orthorhombic In2PSb in Ima2
functional: PET-MAD-S 1.6 (machine-learned potential)
volume of the conventional unit cell: 963.4 Å³
number of formula units Z: 8

monoclinic Y3Bi5O4 in C2
functional: DFT-r2SCAN
volume of the conventional unit cell (Z = 2): 592.3 Å³

orthorhombic V2IrB2 in Pnnm
functional: DFT-r2SCAN
volume of the conventional unit cell: 202.4 Å³
number of atoms in the cell: 20

rhombohedral TlCu2BiCl6 in R-3
functional: DFT-PBEsol
volume of the conventional unit cell (hexagonal axes, Z = 3): 861.4 Å³

cubic NiPd3O8 in P4332
functional: DFT-r2SCAN
volume of the conventional unit cell (Z = 4): 589.0 Å³
volume per atom: 12.27 Å³

monoclinic FeRu3P4 in C2
functional: DFT-r2SCAN
volume of the conventional unit cell: 210.4 Å³
number of formula units Z: 2

hexagonal Co3Si in P63/mmc
functional: DFT-r2SCAN
volume of the conventional unit cell (8 atoms): 84.72 Å³

tetragonal molybdenum digermanide (MoGe2) in P4/nmm
functional: DFT-r2SCAN
volume of the conventional unit cell (Z = 2): 95.10 Å³

orthorhombic Rb2TlAs in Amm2
functional: DFT-r2SCAN
volume of the conventional unit cell (Z = 2): 320.3 Å³
volume per atom: 40.04 Å³

zinc-blende ZnS in F-43m
functional: DFT-PBEsol
volume of the conventional unit cell (Z = 4): 153.7 Å³

rhombohedral Ba2PI in R-3m
functional: DFT-PBEsol
volume of the conventional unit cell (hexagonal axes): 464.9 Å³
number of formula units Z: 3

NbRu3Si2 in P4/mmm
functional: PET-OMat-S (machine-learned potential)
volume of the conventional unit cell (Z = 1): 82.33 Å³

triclinic C15H12Cl2N2O2 in P-1
functional: r²SCAN+rVV10
volume of the conventional unit cell: 679.1 Å³
number of formula units Z: 2

MoRu3 in P63/mmc
functional: DFT-r2SCAN
volume of the conventional unit cell: 111.8 Å³
number of atoms in the cell: 8

YZnGa in P63mc
functional: DFT-HSE06
volume of the conventional unit cell: 121.4 Å³
number of atoms in the cell: 6

Ba3PbMg2F12 in Amm2
functional: SevenNet-0 (machine-learned potential)
volume of the conventional unit cell: 555.2 Å³
number of formula units Z: 2

Mn6RhPt in P4/mmm
functional: DFT-r2SCAN
volume of the conventional unit cell: 113.5 Å³
number of formula units Z: 1
volume per atom: 14.19 Å³

orthorhombic CaCu3Pt2Ru2O12 in Pmmn
functional: DFT-r2SCAN
volume of the conventional unit cell (40 atoms): 416.0 Å³
volume per atom: 10.40 Å³

tetragonal PtAu in P4/mmm
functional: EAM (force field)
volume of the conventional unit cell: 34.10 Å³
number of atoms in the cell: 2

orthorhombic Y2RhAuAl4 in Amm2
functional: DFT-PBEsol
volume of the conventional unit cell: 300.1 Å³
number of formula units Z: 2

delafossite cuprous aluminate in R-3m
functional: rigid-ion Morse (force field)
volume of the conventional unit cell (hexagonal axes, Z = 3): 118.1 Å³

orthorhombic silicon carbide (SiC) in Amm2
functional: DFT-PBE
volume of the conventional unit cell (Z = 8): 179.2 Å³

monoclinic In2MnHf2S6 in C2/m
functional: DFT-r2SCAN
volume of the conventional unit cell (Z = 2): 527.0 Å³
volume per atom: 23.95 Å³

hexagonal erbium disilicide
functional: revPBE
volume of the conventional unit cell (3 atoms): 57.30 Å³